RbVBr3 (space group P63cm) by r2SCAN+U+rVV10 -> isochoric heat capacity CV at T = 50 K 64.0 J/(mol K), isochoric heat capacity CV at T = 100 K 97.5 J/(mol K), isochoric heat capacity CV at T = 200 K 116.0 J/(mol K), isochoric heat capacity CV at T = 298 K 120.5 J/(mol K), isochoric heat capacity CV at T = 600 K 123.5 J/(mol K), isochoric heat capacity CV at T = 1000 K 124.5 J/(mol K)
CaMg2Zn2In2 (space group #166) by r2SCAN -> energy above the convex hull 77 meV per atom, atomization energy per atom 2.14 eV per atom, DOS at the Fermi level 0.29 per eV per atom, bare linear specific-heat coefficient γb 4.76 mJ/(mol K²), ρ 4.65 g cm⁻³
Pt4Ni5 (space group #12) by PBEsol+DMFT -> Sommerfeld parameter γ 82.746 mJ/(mol K²)
ThCr2Si2-type SmCo2P2, uniaxially strained by +1.6% along [001] by PBEsol+DMFT -> Sommerfeld parameter γ 35.615 mJ/(mol K²)
dicobalt arsenide (Co2As) (space group #38) by r2SCAN+DMFT at 600 K with a fixed double counting -> minimum of the magnetic-ion character at the VBM and at the CBM (DMFT, 0 if gapless or if the gap is set by a wide band) 0.00 %, electronic heat capacity coefficient by DMFT 19.8 mJ/(mol K²)
Ce2Tc2Ge2C (space group C2/m) by r2SCAN -> energy above the convex hull 0.0 meV per atom, atomization energy per atom 5.75 eV per atom, DOS at the Fermi level 0.75 per eV per atom, bare linear specific-heat coefficient γb 12.46 mJ/(mol K²), ρ 7.89 g cm⁻³
A15 Nb3Si (space group Pm-3n) by r2SCAN with the coupling to phonons -> electronic heat capacity coefficient calculated with r2SCAN, after any correction for spin-orbit interaction 29.39 mJ/(mol K²) [expt.: Sommerfeld coefficient 24 mJ/(mol K²) (A15)]
Sr2BiAs2 (space group P4/mbm) by r2SCAN+rVV10 -> energy above the convex hull 61 meV per atom, atomization energy per atom 3.49 eV per atom, DOS at the Fermi level 0.54 per eV per atom, bare linear specific-heat coefficient γb 6.40 mJ/(mol K²), ρ 6.25 g cm⁻³, ΔEf with SOC -0.964 eV per atom
vanadium(II) sulfide (VS) (space group #187), keeping the NbS lattice by PBEsol+DMFT -> Sommerfeld parameter γ 11.114 mJ/(mol K²)
CuMg2InS4 (space group #121) by r2SCAN -> 50 K vibrational entropy 26.4 J/(mol K), 100 K vibrational entropy 76.0 J/(mol K), 200 K vibrational entropy 166.4 J/(mol K), 298 K vibrational entropy 233.6 J/(mol K), 600 K vibrational entropy 365.6 J/(mol K), 1000 K vibrational entropy 465.6 J/(mol K)
Ti3CTe3 (space group #11) by r2SCAN+rVV10 -> energy above the convex hull 84 meV per atom, atomization energy per atom 5.11 eV per atom, DOS at the Fermi level 0.37 per eV per atom, bare linear specific-heat coefficient γb 6.16 mJ/(mol K²), ρ 6.25 g cm⁻³, ΔEf with SOC -0.823 eV per atom
RhPt3 (space group #123) by r2SCAN -> lowest zone-centre optic mode frequency (negative when imaginary) 79.38 cm⁻¹, average linear thermal expansion coefficient at 300 K 8.873 ppm/K, mode-averaged Grüneisen parameter at T = 300 K 2.609, isobaric heat capacity Cp at T = 300 K 103.00 J/(mol K), entropy at 298.15 K 158.20 J/(mol K)
Z-phase TaCrN (space group #129) by PBEsol+DMFT -> Sommerfeld parameter γ 2.706 mJ/(mol K²)
ZnBeSe2 (space group #156) by r2SCAN -> 50 K vibrational entropy 11.6 J/(mol K), 100 K vibrational entropy 37.2 J/(mol K), 200 K vibrational entropy 82.4 J/(mol K), 298 K vibrational entropy 115.6 J/(mol K), 600 K vibrational entropy 180.8 J/(mol K), 1000 K vibrational entropy 230.8 J/(mol K)
ordered AgSe0.5S0.5 (space group #8) by r2SCAN -> energy above the convex hull 55 meV per atom, atomization energy per atom 2.86 eV per atom, DOS at the Fermi level 0.30 per eV per atom, bare linear specific-heat coefficient γb 1.44 mJ/(mol K²), ρ 6.55 g cm⁻³
InSnOx glass (In:Sn = 55:45) by r2SCAN+rVV10 (remark: a learned potential made the glass) -> vibrational entropy at 300 K 2.55 k_B per atom, zero point energy EZP 64.4 meV per atom
LiRuO3 (space group #161) by PBEsol+DMFT -> Sommerfeld parameter γ 13.995 mJ/(mol K²)
V5WCr4 (space group #123) by r2SCAN -> energy above the convex hull 40 meV per atom, atomization energy per atom 4.51 eV per atom, DOS at the Fermi level 0.90 per eV per atom, bare linear specific-heat coefficient γb 21.2 mJ/(mol K²), ρ 8.19 g cm⁻³, ΔEf with SOC 0.020 eV per atom
La2Ni2GeP (space group #187) by PBEsol+DMFT -> Sommerfeld parameter γ 9.558 mJ/(mol K²)
hR24-tungsten triboride (WB3) by r2SCAN -> lowest zone-centre optic mode frequency (negative when imaginary) 190.9 cm⁻¹, average linear thermal expansion coefficient at 300 K 3.813 ppm/K, mode-averaged Grüneisen parameter at T = 300 K 1.300, isobaric heat capacity Cp at T = 300 K 58.24 J/(mol K), entropy at 298.15 K 46.44 J/(mol K)
MoNbAs3 (space group #12), -2.4% equibiaxial strain in (100) by PBEsol+DMFT -> Sommerfeld parameter γ 6.605 mJ/(mol K²)
BaMn3(P2O7)2 (space group #14) by r2SCAN+U -> isochoric heat capacity CV at T = 50 K 62 J/(mol K), isochoric heat capacity CV at T = 100 K 165 J/(mol K), isochoric heat capacity CV at T = 200 K 293 J/(mol K), isochoric heat capacity CV at T = 298 K 367 J/(mol K), isochoric heat capacity CV at T = 600 K 477 J/(mol K), isochoric heat capacity CV at T = 1000 K 519 J/(mol K)
LiBaMnO3 (space group #63) by r2SCAN+U -> 50 K vibrational entropy 12.0 J/(mol K), 100 K vibrational entropy 38.4 J/(mol K), 200 K vibrational entropy 91.2 J/(mol K), 298 K vibrational entropy 135.6 J/(mol K), 600 K vibrational entropy 228.6 J/(mol K), 1000 K vibrational entropy 301.8 J/(mol K)
tetragonal ferrous selenide (FeSe) by r2SCAN+rVV10 -> 50 K vibrational entropy 8.6 J/(mol K), 100 K vibrational entropy 23.8 J/(mol K), 200 K vibrational entropy 50.0 J/(mol K), 298 K vibrational entropy 68.0 J/(mol K), 600 K vibrational entropy 101.6 J/(mol K), 1000 K vibrational entropy 126.8 J/(mol K)